## BaDyFe4O7 in P1, No. 1
r2SCAN+U and HSE06 results
remark: signs depend on the cell's orientation
d21 coefficient: 3.2 pC/N
d22 coefficient: -5.6 pC/N
d23 coefficient: 6.1 pC/N
d24 coefficient: -25.5 pC/N
d25 coefficient: -18.6 pC/N
d26 coefficient: -4.2 pC/N

## thallium gallium telluride in Ama2, No. 40
DFT-PBEsol results
remark: without LO-TO splitting
top zone-centre optical mode: 246 1/cm

## FePO4·H2O in C2/c
r2SCAN+U results
rate of change of the band gap with pressure: 15.3 meV/GPa
calculated change in band gap per unit volumetric strain: -1.03 eV
calculated aV (lowest direct gap): -1.03 eV
logarithmic derivative of the magnetic moment with respect to volume: 0.04
bulk modulus B: 67.3 GPa

## LiMg2RuH7 in P6_3/mmc, No. 194, antisite Mg on the Li sublattice (Mg(Li)), in equilibrium with the host's decomposition products
r2SCAN with HSE06 band edges results
formation energy with the Fermi level at midgap: -0.87 eV

## LaMn2Si in R3m, No. 160
r2SCAN + SOC results
MAE density: 1.23 MJ/m³
magnetic anisotropy energy (MAE): 0.32 meV per magnetic atom

## Mn2O(AsO4) in C2/c
r2SCAN+U results
volume: 12 Å³ per atom

## Tb2OS2 in P2_1/c, No. 14
DFT-r2SCAN results
formation energy: -3.0 eV atom⁻¹

## SrP in P-62m, No. 189
r2SCAN+rVV10 results
DOS effective mass md* of the conduction band: 0.52 m_e
effective density of states at the conduction band edge at 300 K: 9.3e+18 cm^-3
energy separation to the next conduction band: 0.39 eV
hole mass: 0.67 m_e
density-of-states mass md* for holes: 1.1 m_e
effective density of states in the valence band at 300 K: 2.8e+19 cm^-3

## SrSnN in P4/nmm, No. 129
DFT-r2SCAN results
optical absorption per unit volume of a small spherical particle in water between 400 and 700 nm: 37 μm²/μm³
optical absorption per unit volume of a small spherical particle in water between 700 and 1350 nm: 3.6 μm²/μm³

## YCuZnAs2 in P3m1, holes
HSE06 + SOC results
Seebeck coefficient (1e+18 cm⁻³ doping, 300 K): 308 μV K⁻¹
Seebeck coefficient (1e+19 cm⁻³ doping, 300 K): 155 μV K⁻¹
Seebeck coefficient (1e+20 cm⁻³ doping, 300 K): 68 μV K⁻¹

## CoGe2F6 in C2/c
r2SCAN+U results
calculated energy band gap: 3.9 eV

## Tl5FeBr8 in I-4
r2SCAN+U+rVV10 results
volume: 40 Å³ per atom